Formula  Symmetry  Case  Theory  Remark  Result
orthorhombic ordered Al0.5Ga0.5OCl  Pmm2  -  HSE06+BSE  -  binding energy of the lowest direct exciton 0.949 eV; refractive index at 589 nm with excitons 1.900
tetragonal LiGaCl4  I-4  -  HSE06+BSE  -  binding energy of the lowest direct exciton 2.233 eV; energy of the lowest bright exciton 4.599 eV; refractive index at 589 nm with excitons 1.729
rhombohedral S  -  -  HSE06+BSE  -  binding energy of the lowest direct exciton 1.063 eV; energy of the lowest bright exciton 3.070 eV
monoclinic SrZrSi2O7  C2  -  HSE06+BSE  -  binding energy of the lowest direct exciton 1.441 eV; energy of the lowest bright exciton 5.314 eV; refractive index at 589 nm with excitons 1.893
orthorhombic LuScInF7  Amm2  -  HSE06+BSE  doubtful  binding energy of the lowest direct exciton 1.253 eV; energy of the lowest bright exciton 4.282 eV; refractive index at 589 nm with excitons 1.852
Ca2Ta2O7  C2/m  -  G0W0+BSE  -  binding energy of the lowest direct exciton 1.858 eV; energy of the lowest bright exciton 5.405 eV; refractive index at 589 nm with excitons 1.822
orthorhombic K2HfHF5  Amm2  external pressure of 16 GPa  HSE06+BSE  -  binding energy of the lowest direct exciton 1.891 eV; energy of the lowest bright exciton 5.436 eV; onset of strong absorption (10 per μm) 5.253 eV; reflectance at 589 nm 7.263 %; refractive index at 589 nm 1.738
rhombohedral HgHfF6  R-3  -  HSE06+BSE  -  binding energy of the lowest direct exciton 3.152 eV; energy of the lowest bright exciton 5.111 eV; refractive index at 589 nm with excitons 1.532
Si2SO3  P1  P1 order with 42% unlike pairs  G0W0+BSE  -  binding energy of the lowest direct exciton 1.543 eV; energy of the lowest bright exciton 6.170 eV; refractive index at 589 nm with excitons 1.680
tetragonal NbPO5  P4/nmm  ε_biax = +1.6% in the (100) plane  HSE06+BSE  -  binding energy of the lowest direct exciton 1.268 eV; energy of the lowest bright exciton 4.543 eV; refractive index at 589 nm with excitons 2.007
cubic BaSiF6  Fm-3m  ε_biax = +4.5% in the (001) plane  HSE06+BSE  -  binding energy of the lowest direct exciton 2.167 eV; energy of the lowest bright exciton 7.094 eV; refractive index at 589 nm with excitons 1.366
rhombohedral LiAl2TaO6  R-3  -  HSE06+BSE  -  binding energy of the lowest direct exciton 1.267 eV; energy of the lowest bright exciton 4.907 eV; refractive index at 589 nm with excitons 2.055
tetragonal Ba2MgS2Br2  I4/mmm  ε_biax = -1% in the (100) plane  HSE06+BSE  -  binding energy of the lowest direct exciton 0.493 eV; refractive index at 589 nm with excitons 2.186
orthorhombic Na2ZnBr4  Cmmm  ε_biax = -1% in the (001) plane  HSE06+BSE  -  binding energy of the lowest direct exciton 0.905 eV; energy of the lowest bright exciton 3.838 eV; refractive index at 589 nm with excitons 1.990
rhombohedral ScBiTe3  R3m  two-dimensional (2D) nanosheet, layer count 1  HSE06+BSE  -  binding energy of the lowest direct exciton 0.299 eV; energy of the lowest bright exciton 1.573 eV
trigonal CsNaSeF6  P312  -  HSE06+BSE  -  binding energy of the lowest direct exciton 2.409 eV; energy of the lowest bright exciton 3.452 eV; refractive index at 589 nm with excitons 1.603
Sc2VPO8  I-4m2  -  HSE06+BSE  -  binding energy of the lowest direct exciton 0.877 eV; energy of the lowest bright exciton 3.827 eV; refractive index at 589 nm with excitons 2.143
monoclinic C3H9ClSi  P21/m  external pressure of 4 GPa  HSE06+BSE  -  binding energy of the lowest direct exciton 1.410 eV; refractive index at 589 nm with excitons 1.780